First-principles data

C5PtSi5Sn (space group P3m1) by MACE-MPA-0 (machine-learned potential) => unit-cell volume 150.7 Å³, number of formula units Z 1, volume per atom 12.55 Å³